First-principles data

Formula; Space group; Functional; Result; observed
FeNi2; Immm; DFT-r2SCAN; "formation energy relative to the convex hull 37 meV atom⁻¹; cohesion energy 4.74 eV per atom; N(EF) 0.63 per eV per atom; unrenormalised electronic heat capacity coefficient 4.44 mJ/(mol K²); ρ_calc 8.76 g/cm^3"; FeNi2 (awaruite, Pm-3m): density 8.1 g/cm³ (natural mineral, specific gravity, minor Co, S and SiO2)
LaSnO; P4/nmm; DFT-r2SCAN; "formation energy relative to the convex hull 0.0 meV atom⁻¹; cohesion energy 5.70 eV per atom; N(EF) 0.21 per eV per atom; unrenormalised electronic heat capacity coefficient 1.47 mJ/(mol K²); ρ_calc 6.46 g/cm^3; energy of formation including the spin-orbit interaction -2.361 eV per atom"; -
Ca2MnB10; Pbam; DFT-r2SCAN; "formation energy relative to the convex hull 58 meV atom⁻¹; cohesion energy 5.74 eV per atom; N(EF) 0.05 per eV per atom; unrenormalised electronic heat capacity coefficient 1.4 mJ/(mol K²); ρ_calc 3.01 g/cm^3"; -
Zr3Pd2Si4; C2/m; DFT-r2SCAN; "formation energy relative to the convex hull 45 meV atom⁻¹; cohesion energy 5.75 eV per atom; N(EF) 0.38 per eV per atom; unrenormalised electronic heat capacity coefficient 7.92 mJ/(mol K²); ρ_calc 6.64 g/cm^3"; -